Computed values

Q: What does LAK give for CaIPSr in R3m?
A: The unit cell volume (hexagonal axes, Z = 3) is 394.9 Å³.

Q: What does r2SCAN+rVV10 give for Br4TeW in I4?
A: The unit cell volume (12 atoms) is 394.1 Å³.

Task: estimate the r2SCAN+D3(BJ)-ATM result for K2MgS4Si in I-42m.
Answer: unit cell volume 366.9 Å³ and number of atoms in the cell 16

Task: estimate the r²SCAN result for SSn in P212121.
Answer: unit cell volume (Z = 8) 426.2 Å³

Q: What does WC give for AlAuS2 in R-3m?
A: The unit cell volume (hexagonal axes, 12 atoms) is 231.1 Å³.

Q: What does PET-OMat-S (machine-learned potential) give for CdCu2O4Sn in P-3m1?
A: The unit cell volume is 120.8 Å³ and the number of atoms in the cell is 8.

Task: estimate the TPSS result for B1 InN.
Answer: unit cell volume 102.9 Å³ and number of atoms in the cell 8

Task: estimate the SevenNet-0 (machine-learned potential) result for bcc Fe in Im-3m.
Answer: unit cell volume (2 atoms) 23.04 Å³ and volume per atom 11.52 Å³

Q: What does PET-OMAD-S (machine-learned potential) give for AsS3Sc4 in I4/mmm?
A: The unit cell volume (16 atoms) is 284.3 Å³ and the volume per atom is 17.77 Å³.

Task: estimate the PET-OMat-S (machine-learned potential) result for Mg3SeTe2 in C222.
Answer: unit cell volume (12 atoms) 337.5 Å³ and volume per atom 28.12 Å³

Q: What does RPBE give for L12 Ag3Mg in Pm-3m?
A: The unit cell volume is 74.56 Å³ and the number of formula units Z is 1.

Q: What does GGA-PBEsol give for Ga2O3 in Pbcn?
A: The unit cell volume is 189.5 Å³, the number of atoms in the cell is 20 and the volume per atom is 9.475 Å³.